First-principles data

compound & space group & method & result \\
\hline
YPt2Al & Pnma & r2SCAN meta-GGA & nearest neighbours (Pt–Al) 2.53 Å; nearest neighbours (Y–Pt) 3.01 Å \\
Am4OBr6 & P63mc & r2SCAN+rVV10 & nearest neighbours (Am–O) 2.34 Å; nearest neighbours (Am–Br) 3.06 Å \\
Cs2PoI4 & I4/mmm & r2SCAN+rVV10 & nearest neighbours (Po–I) 3.05 Å; nearest neighbours (Cs–I) 3.89 Å \\
C8H14N2O5 & Cc & r2SCAN+rVV10 & nearest neighbours (H–O) 1.00 Å; nearest neighbours (H–N) 1.02 Å; nearest neighbours (C–H) 1.09 Å; nearest neighbours (C–O) 1.22 Å \\
Sc2In3 & Fdd2 & r2SCAN meta-GGA & nearest neighbours (Sc–In) 3.02 Å; nearest neighbours (In–In) 3.03 Å \\
GdPdH4 & Cmcm & r2SCAN meta-GGA & nearest neighbours (Pd–H) 1.71 Å; nearest neighbours (Gd–H) 2.33 Å \\
VRh2Zn & P4/mmm & r2SCAN meta-GGA & nearest neighbours (Rh–Zn) 2.60 Å; nearest neighbours (V–Rh) 2.60 Å \\
Zr3GeP & Cmcm & r2SCAN meta-GGA & nearest neighbours (Zr–P) 2.48 Å; nearest neighbours (Zr–Ge) 2.74 Å \\
PdAu5Sn8 & I-4 & r2SCAN meta-GGA & nearest neighbours (Au–Sn) 2.79 Å; nearest neighbours (Pd–Sn) 2.90 Å \\
In4Ga & P4/nbm & r2SCAN meta-GGA & nearest neighbours (In–Ga) 2.91 Å \\
Zn3In2O6 & P2_1/m & r2SCAN meta-GGA & nearest neighbours (Zn–O) 1.93 Å; nearest neighbours (In–O) 2.02 Å \\
Ta2FePt & P4/mmm & r2SCAN meta-GGA & nearest neighbours (Ta–Fe) 2.63 Å; nearest neighbours (Pt–Pt) 2.87 Å \\
AgMgIrCl6 & P-31c & r2SCAN meta-GGA & nearest neighbours (Ir–Cl) 2.36 Å; nearest neighbours (Mg–Cl) 2.50 Å; nearest neighbours (Ag–Cl) 2.75 Å \\
YCu2ScO4 & P-3m1 & r2SCAN meta-GGA & nearest neighbours (Cu–O) 1.81 Å; nearest neighbours (Sc–O) 2.17 Å; nearest neighbours (Y–O) 2.24 Å \\
Rh3PtSi2 & Pmc21 & r2SCAN meta-GGA & nearest neighbours (Rh–Si) 2.34 Å; nearest neighbours (Pt–Si) 2.48 Å \\
Ba2Ag3SnSb4 & P-4m2 & r2SCAN+rVV10 & nearest neighbours (Ag–Sb) 2.75 Å; nearest neighbours (Sn–Sb) 2.92 Å; nearest neighbours (Ba–Sb) 3.66 Å \\
BiMn2Cl8 & P-1 & r2SCAN+U+rVV10 & nearest neighbours (Mn–Cl) 2.34 Å; nearest neighbours (Bi–Cl) 2.70 Å \\
Tl3Np3GeS8 & R-3m & r2SCAN+rVV10 & nearest neighbours (Ge–S) 2.71 Å; nearest neighbours (Np–S) 2.72 Å; nearest neighbours (Tl–S) 3.19 Å \\
MoMnCo21B6 & F-43m & r2SCAN meta-GGA & nearest neighbours (Co–B) 2.05 Å; nearest neighbours (Co–Co) 2.32 Å; nearest neighbours (Mo–Co) 2.36 Å; nearest neighbours (Mn–Co) 2.40 Å \\
Nb4Al & Fmmm & r2SCAN meta-GGA & nearest neighbours (Nb–Al) 2.79 Å; nearest neighbours (Nb–Nb) 2.80 Å \\
BaSr6 & P-1 & r2SCAN meta-GGA & nearest neighbours (Sr–Sr) 4.16 Å; nearest neighbours (Ba–Ba) 4.23 Å \\
C7H8AuBrN2 & P-1 & r2SCAN+rVV10 & nearest neighbours (H–C) 1.07 Å; nearest neighbours (C–C) 1.20 Å; nearest neighbours (N–C) 1.35 Å; nearest neighbours (Au–C) 1.98 Å; nearest neighbours (Au–Br) 2.43 Å \\
YSc3Zn8 & P3m1 & r2SCAN meta-GGA & nearest neighbours (Zn–Zn) 2.57 Å; nearest neighbours (Sc–Zn) 2.96 Å; nearest neighbours (Y–Zn) 3.09 Å \\
Pd2SnTe & P2_1/c & r2SCAN meta-GGA & nearest neighbours (Pd–Te) 2.65 Å; nearest neighbours (Pd–Sn) 2.70 Å \\